Calculated properties

Task: estimate the r2SCAN result for TiV2Ga3 (Cmmm).
Answer: number of electrons in occupied 3d states per Ti atom 3.0, Ti 3d-band center vs. EF (occupied states) -1.78 eV, number of electrons in occupied 3d states per V atom 3.9, V 3d-band center vs. EF (occupied states) -1.86 eV, number of electrons in occupied 4s states per Ga atom 1.1 and Ga 4s-band center vs. EF (occupied states) -7.37 eV

Q: What does r2SCAN+rVV10 give for CsCd2InCl6 (Cmcm)?
A: The number of electrons in occupied 5p states per In atom is 0.8, the number of electrons in occupied 3p states per Cl atom is 5.6 and the barycentre of the filled part of the Cl 3p band referenced to the valence band edge Ev is -2.37 eV.

Task: estimate the r2SCAN result for GdNi4Si (Cmmm).
Answer: number of electrons in occupied 3p states per Si atom 3.1 and Si 3p-band center vs. EF (occupied states) -4.34 eV

Task: estimate the r2SCAN result for CsNa2Y2(BO3)(PO4)2 (Cmcm).
Answer: number of electrons in occupied 3p states per P atom 1.0, barycentre of the filled part of the P 3p band referenced to the valence band edge Ev -4.60 eV, number of electrons in occupied 2p states per O atom 5.0 and barycentre of the filled part of the O 2p band referenced to the valence band edge Ev -2.22 eV